Computed values

formula  space group  method  result
monoclinic Y2Au2Al3  #12  DFT-r2SCAN  energy above the ground-state hull 45 meV/atom; E_coh per atom 4.45 eV atom⁻¹; total DOS at the Fermi energy 0.30 per eV per atom; unrenormalised electronic heat capacity coefficient 4.97 mJ/(mol K²); crystal density 7.71 g/cc; SOC-corrected formation energy -0.786 eV atom⁻¹
tetragonal Ti2FeNiPd2Al2  #115  DFT-r2SCAN  energy above the ground-state hull 26 meV/atom; E_coh per atom 4.87 eV atom⁻¹; total DOS at the Fermi energy 0.55 per eV per atom; unrenormalised electronic heat capacity coefficient 10.40 mJ/(mol K²); crystal density 7.16 g/cc
cubic ScHfZnGa  #216  DFT-r2SCAN  energy above the ground-state hull 100 meV/atom; E_coh per atom 4.09 eV atom⁻¹; total DOS at the Fermi energy 0.42 per eV per atom; unrenormalised electronic heat capacity coefficient 3.92 mJ/(mol K²); crystal density 8.26 g/cc; SOC-corrected formation energy -0.410 eV atom⁻¹
Ca2Os2Si2C  C2/m  DFT-r2SCAN  energy above the ground-state hull 0.0 meV/atom; E_coh per atom 5.91 eV atom⁻¹; total DOS at the Fermi energy 0.36 per eV per atom; unrenormalised electronic heat capacity coefficient 5.88 mJ/(mol K²); crystal density 7.21 g/cc; SOC-corrected formation energy -0.565 eV atom⁻¹
tetragonal TiRhPt6  #123  DFT-r2SCAN  energy above the ground-state hull 55 meV/atom; E_coh per atom 5.99 eV atom⁻¹; total DOS at the Fermi energy 1.07 per eV per atom; unrenormalised electronic heat capacity coefficient 20.24 mJ/(mol K²); crystal density 18.27 g/cc; SOC-corrected formation energy -0.447 eV atom⁻¹
CaSc2Au3  P4/mmm  DFT-r2SCAN  energy above the ground-state hull 7 meV/atom; E_coh per atom 4.25 eV atom⁻¹; total DOS at the Fermi energy 0.60 per eV per atom; unrenormalised electronic heat capacity coefficient 8.46 mJ/(mol K²); crystal density 9.65 g/cc; SOC-corrected formation energy -0.885 eV atom⁻¹
monoclinic Ba2IrS  #11  r2SCAN+rVV10  energy above the ground-state hull 99 meV/atom; E_coh per atom 5.05 eV atom⁻¹; total DOS at the Fermi energy 0.23 per eV per atom; unrenormalised electronic heat capacity coefficient 2.16 mJ/(mol K²); crystal density 6.69 g/cc; SOC-corrected formation energy -1.261 eV atom⁻¹
orthorhombic Sc3PtC  #74  DFT-r2SCAN  energy above the ground-state hull 7 meV/atom; E_coh per atom 5.96 eV atom⁻¹; total DOS at the Fermi energy 0.92 per eV per atom; unrenormalised electronic heat capacity coefficient 10.85 mJ/(mol K²); crystal density 6.52 g/cc; SOC-corrected formation energy -0.888 eV atom⁻¹
hexagonal CaAg2Ga3  #191  DFT-r2SCAN  energy above the ground-state hull 63 meV/atom; E_coh per atom 3.00 eV atom⁻¹; total DOS at the Fermi energy 0.27 per eV per atom; unrenormalised electronic heat capacity coefficient 3.78 mJ/(mol K²); crystal density 6.72 g/cc
tetragonal SrMgZnGa2  #119  DFT-r2SCAN  energy above the ground-state hull 24 meV/atom; E_coh per atom 2.52 eV atom⁻¹; total DOS at the Fermi energy 0.36 per eV per atom; unrenormalised electronic heat capacity coefficient 4.20 mJ/(mol K²); crystal density 4.80 g/cc
monoclinic Sr2PtP  #11  r2SCAN+rVV10  energy above the ground-state hull 114 meV/atom; E_coh per atom 4.42 eV atom⁻¹; total DOS at the Fermi energy 0.50 per eV per atom; unrenormalised electronic heat capacity coefficient 4.76 mJ/(mol K²); crystal density 6.41 g/cc; SOC-corrected formation energy -1.009 eV atom⁻¹
Ca2CrNi3P4  P-4m2  DFT-r2SCAN  energy above the ground-state hull 47 meV/atom; E_coh per atom 4.37 eV atom⁻¹; total DOS at the Fermi energy 0.37 per eV per atom; unrenormalised electronic heat capacity coefficient 8.6 mJ/(mol K²); crystal density 4.83 g/cc
CaLa2Pd9  R-3m  DFT-r2SCAN  energy above the ground-state hull 57 meV/atom; E_coh per atom 4.59 eV atom⁻¹; total DOS at the Fermi energy 0.45 per eV per atom; unrenormalised electronic heat capacity coefficient 12.7 mJ/(mol K²); crystal density 9.29 g/cc
orthorhombic RhPd6Zn5  #65  DFT-r2SCAN  energy above the ground-state hull 63 meV/atom; E_coh per atom 3.58 eV atom⁻¹; total DOS at the Fermi energy 0.42 per eV per atom; unrenormalised electronic heat capacity coefficient 12.0 mJ/(mol K²); crystal density 10.49 g/cc
monoclinic ZrTeS  #12  r2SCAN+rVV10  energy above the ground-state hull 2 meV/atom; E_coh per atom 5.28 eV atom⁻¹; total DOS at the Fermi energy 0.04 per eV per atom; unrenormalised electronic heat capacity coefficient 0.30 mJ/(mol K²); crystal density 5.07 g/cc; SOC-corrected formation energy -1.422 eV atom⁻¹
TaV4Mo  F-43m  DFT-r2SCAN  energy above the ground-state hull 20 meV/atom; E_coh per atom 5.48 eV atom⁻¹; total DOS at the Fermi energy 0.26 per eV per atom; unrenormalised electronic heat capacity coefficient 3.60 mJ/(mol K²); crystal density 9.16 g/cc; SOC-corrected formation energy -0.103 eV atom⁻¹